DFT results

r2SCAN meta-GGA predicts that MnSn3S6 (space group P21/m) has a bulk over shear modulus of 2.08, a longitudinal sound speed of 4.04 km/s, a transverse sound speed of 2.19 km/s, a mean sound speed of 2.44 km/s, a Debye temperature of 258 K and a minimum lattice thermal conductivity of 0.59 W/(m K). r2SCAN meta-GGA gives BaCdAs2O7 (space group P-1, No. 2) a bulk over shear modulus of 2.39, a longitudinal sound speed of 4.39 km/s, a transverse sound speed of 2.27 km/s, a mean sound speed of 2.55 km/s, a Debye temperature of 310 K and a minimum lattice thermal conductivity of 0.83 W/(m K). r2SCAN+rVV10 gives RhSe4 (space group P21/c, No. 14) (remark: metallic, and in good metals electrons carry most of the heat) a bulk over shear modulus of 2.24, a longitudinal sound speed of 3.14 km/s, a transverse sound speed of 1.66 km/s, a mean sound speed of 1.86 km/s, a Debye temperature of 197 K and a minimum lattice thermal conductivity of 0.46 W/(m K). r2SCAN+rVV10 gives Na7In3Se8 (space group P-1, No. 2) a bulk over shear modulus of 2.06, a longitudinal sound speed of 3.25 km/s, a transverse sound speed of 1.77 km/s, a mean sound speed of 1.97 km/s, a Debye temperature of 199 K and a minimum lattice thermal conductivity of 0.43 W/(m K). r2SCAN meta-GGA gives Sr2La6Cu3IrO16 (space group C2/m) a bulk over shear modulus of 3.09, a longitudinal sound speed of 5.20 km/s, a transverse sound speed of 2.47 km/s, a mean sound speed of 2.78 km/s, a Debye temperature of 345 K and a minimum lattice thermal conductivity of 0.98 W/(m K). r2SCAN meta-GGA predicts that Ca3AlN3 (space group P21/c) has a bulk over shear modulus of 1.92, a longitudinal sound speed of 7.50 km/s, a transverse sound speed of 4.16 km/s, a mean sound speed of 4.63 km/s, a Debye temperature of 565 K and a minimum lattice thermal conductivity of 1.5 W/(m K). r2SCAN meta-GGA predicts that La4Ga2N (space group C2/m, No. 12) (remark: metallic, and in good metals electrons carry most of the heat) has a bulk over shear modulus of 2.14, a longitudinal sound speed of 3.68 km/s, a transverse sound speed of 1.98 km/s, a mean sound speed of 2.21 km/s, a Debye temperature of 220 K and a minimum lattice thermal conductivity of 0.48 W/(m K). r2SCAN meta-GGA gives TmNiSi2 (space group Cmcm, No. 63) (remark: metallic, and in good metals electrons carry most of the heat) a bulk over shear modulus of 1.93, a longitudinal sound speed of 5.55 km/s, a transverse sound speed of 3.08 km/s, a mean sound speed of 3.43 km/s, a Debye temperature of 408 K and a minimum lattice thermal conductivity of 1.0 W/(m K). r2SCAN+rVV10 predicts that Cu2HgGeTe2Se2 (space group C2, No. 5) has a bulk over shear modulus of 2.61, a longitudinal sound speed of 3.69 km/s, a transverse sound speed of 1.86 km/s, a mean sound speed of 2.09 km/s, a Debye temperature of 211 K and a minimum lattice thermal conductivity of 0.48 W/(m K). r2SCAN meta-GGA predicts that YMo2SiC (space group Cmcm) (remark: metallic, and in good metals electrons carry most of the heat) has a bulk over shear modulus of 2.35, a longitudinal sound speed of 6.47 km/s, a transverse sound speed of 3.37 km/s, a mean sound speed of 3.77 km/s, a Debye temperature of 445 K and a minimum lattice thermal conductivity of 1.2 W/(m K). r2SCAN meta-GGA predicts that Zr3CoN (space group Cmcm, No. 63) (remark: metallic, and in good metals electrons carry most of the heat) has a bulk over shear modulus of 1.79, a longitudinal sound speed of 6.24 km/s, a transverse sound speed of 3.53 km/s, a mean sound speed of 3.93 km/s, a Debye temperature of 463 K and a minimum lattice thermal conductivity of 1.2 W/(m K). r2SCAN+rVV10 predicts that C8H8Br2N2O3 (space group Cc) has a bulk over shear modulus of 2.24, a longitudinal sound speed of 3.24 km/s, a transverse sound speed of 1.72 km/s, a mean sound speed of 1.92 km/s, a Debye temperature of 258 K and a minimum lattice thermal conductivity of 0.76 W/(m K). r2SCAN+rVV10 predicts that ordered LiIn0.5Al0.5Te2 (space group I-4, No. 82) has a bulk over shear modulus of 2.32, a longitudinal sound speed of 3.25 km/s, a transverse sound speed of 1.70 km/s, a mean sound speed of 1.90 km/s, a Debye temperature of 180 K and a minimum lattice thermal conductivity of 0.37 W/(m K). r2SCAN meta-GGA predicts that MgNi2RhB (space group P4/mmm, No. 123) (remark: metallic, and in good metals electrons carry most of the heat) has a bulk over shear modulus of 1.97, a longitudinal sound speed of 6.45 km/s, a transverse sound speed of 3.55 km/s, a mean sound speed of 3.95 km/s, a Debye temperature of 515 K and a minimum lattice thermal conductivity of 1.4 W/(m K). r2SCAN meta-GGA gives Y2AgSi3 (space group Imm2, No. 44) (remark: metallic, and in good metals electrons carry most of the heat) a bulk over shear modulus of 1.78, a longitudinal sound speed of 5.83 km/s, a transverse sound speed of 3.30 km/s, a mean sound speed of 3.67 km/s, a Debye temperature of 403 K and a minimum lattice thermal conductivity of 0.94 W/(m K). r2SCAN meta-GGA gives ZnGa2Se3S (space group P1) a bulk over shear modulus of 1.61, a longitudinal sound speed of 4.18 km/s, a transverse sound speed of 2.44 km/s, a mean sound speed of 2.70 km/s, a Debye temperature of 281 K and a minimum lattice thermal conductivity of 0.62 W/(m K).